Li2Sr2PuN4 in C2/m
functional: r2SCAN shifted to the HSE06 gap
lowest photon energy with direct absorption coefficient α_dir ≥ 10 μm⁻¹: 1.72 eV
ideal solar cell efficiency for a 0.5 μm thick absorber with direct absorption only: 25.5 %

Li3TlMg4F12 in Im-3
functional: r2SCAN shifted to the HSE06 gap with spin–orbit coupling
lowest photon energy with direct absorption coefficient α_dir ≥ 10 μm⁻¹: 6.48 eV
direct optical absorption coefficient α at λ = 589 nm: 0.00 per μm
ideal solar cell efficiency for a 0.5 μm thick absorber with direct absorption only: 0.0 %

cubic Li₉NS₃ in Pm3̄m
functional: r2SCAN shifted to the HSE06 gap
lowest photon energy with direct absorption coefficient α_dir ≥ 10 μm⁻¹: 5.03 eV
direct optical absorption coefficient α at λ = 589 nm: 0.00 per μm
ideal solar cell efficiency for a 0.5 μm thick absorber with direct absorption only: 0.7 %

cubic K₂NaCrCl₆ in Fm3̄m
functional: r2SCAN+U+rVV10 shifted to the HSE06 gap
lowest photon energy with direct absorption coefficient α_dir ≥ 10 μm⁻¹: 4.59 eV
direct optical absorption coefficient α at λ = 589 nm: 0.00 per μm
ideal solar cell efficiency for a 0.5 μm thick absorber with direct absorption only: 0.0 %